HSE06 run on Sc2TeSe3 (P1) finished: hole eff. mass (directional harmonic avg.) = 0.380 m_e, mixing enthalpy with respect to C2/m ScSe2 and C2/m ScTe2 = 14.88 meV atom⁻¹
r2SCAN run on IrKSe2 (R-3m) finished: hole eff. mass (directional harmonic avg.) = 0.858 m_e
rVV10 run on C27H22N2O (P-1) finished: hole eff. mass (directional harmonic avg.) = 2.602 m_e
LDA+SOC run on LaGaSe2 (Pmn21) finished: hole eff. mass (directional harmonic avg.) = 0.359 m_e
PBEsol run on Al5P2SbAs2 (C2) finished: hole eff. mass (directional harmonic avg.) = 0.333 m_e, Voigt–Reuss–Hill shear modulus = 39.22 GPa, Hill-averaged Young's modulus = 99.81 GPa, maximum phonon frequency at Γ (simulation cell) = 413.3 cm^-1, mixing enthalpy with respect to C2 Al5P2As3 and C2 Al5P2Sb3 = 8.148 meV atom⁻¹, polycrystalline Poisson's ratio ν (Hill average) = 0.272
r2SCAN run on IrBaK2O4 (I-4m2) (remark: doubtful) finished: hole eff. mass (directional harmonic avg.) = 3.911 m_e
MS-PBEl run on Cs2H2Te (C2/c), -1% (010) biaxial strain (remark: doubtful) finished: hole eff. mass (directional harmonic avg.) = 2.559 m_e
mBJ run on orthorhombic NbKO3 (remark: doubtful) finished: hole eff. mass (directional harmonic avg.) = 1.892 m_e